First-principles data

1. KYCO₃F₂ (space group R3m, rhombohedral), gap: HSE06: the Bethe-Salpeter equation (on r²SCAN's bands) Bethe-Salpeter binding energy E_b of the first singlet exciton 2.847 eV, energy of the first bright exciton relative to the lowest singlet exciton 1351 meV, energy of the first non-dark singlet exciton relative to the lowest singlet 167 meV, total oscillator strength per unit volume of the lowest-energy bright exciton 4.54 per nm³, f_osc (first bright exciton, optimal polarization) 6.8 per nm³, ΔE_ST 261.9 meV
2. Co₃W₄ (space group P6/mmm, hexagonal): r2SCAN D_calc 16.15 g/cm³, energy relative to competing phases 155 meV atom⁻¹, atomization energy per atom 6.42 eV/atom, density of states at the Fermi level 0.82 per eV per atom
3. Li5Al2Cr3O10 (space group P-1): PBE calculated smallest direct band-gap energy E_g,dir 2.22 eV
4. HfVRu2 (space group P4/mmm): PBE D_calc 11.65 g/cm³, energy relative to competing phases 81 meV atom⁻¹, atomization energy per atom 6.74 eV/atom, density of states at the Fermi level 1.15 per eV per atom
5. double perovskite BiNaCs₂I₆: PBE D_calc 4.26 g/cm³, energy relative to competing phases 27 meV atom⁻¹, atomization energy per atom 2.37 eV/atom
6. BaZnC₂O₆ (space group P6₃/m, hexagonal): DD-r²SCANH with spin-orbit coupling E_g^dir − E_g (DD-r2SCANH) 0.07 eV
7. TlNO3 (space group Pmmn): r2SCAN D_calc 5.82 g/cm³, energy relative to competing phases 9 meV atom⁻¹, atomization energy per atom 3.66 eV/atom [expt.: TlNO3 (orthorhombic, Pnma): density = 5.56 g/cm³ (single crystal)]
8. AgRu (space group R-3m, rhombohedral): MACE-MPA-0 (machine-learned potential) lowest optical-branch frequency at the BZ center (negative for an imaginary mode) 89.12 1/cm
9. AuCsI₂Br (space group I4/mmm, tetragonal): r²SCAN+rVV10 splitting between the top two valence bands at the VBM 0.59 eV, closest approach in energy of the next band to the lowest conduction band in the vicinity of the CBM 2.01 eV, closest approach in energy of the top valence band to the next lower band around the VBM 0.47 eV, heavier-carrier mean m* 0.19 mₑ
10. Ti₂Cs₂As₂O (space group C2/m, monoclinic), double counting: fixed, kelvin: 600: PBEsol+DMFT at 600 K with a fixed double counting, paramagnetic energy gap from paramagnetic DMFT 0.0 eV, correlation-induced mass enhancement calculated with DMFT 1.8, DMFT Sommerfeld coefficient per mole of formula units 30.4 mJ/(mol K²), maximum single-axis long-lived local moment of the paramagnetic phase from DMFT 0.5 Bohr magnetons, largest DMFT instantaneous on-site magnetic moment (z component) 1.57 Bohr magnetons
11. Na₃₂O₁₅ (space group Im-3m, cubic), gap: G0W0: the Bethe-Salpeter equation (on r²SCAN's bands) Bethe-Salpeter binding energy E_b of the first singlet exciton 0.474 eV, total oscillator strength per unit volume of the lowest-energy bright exciton 2.39 per nm³, f_osc (first bright exciton, optimal polarization) 2.4 per nm³, ΔE_ST 312.5 meV
12. BiNb₆Sb (space group Pm-3, cubic), Si dopant on a Sb site, substitution level 1/4: PBEsol energy of substitution -0.12 eV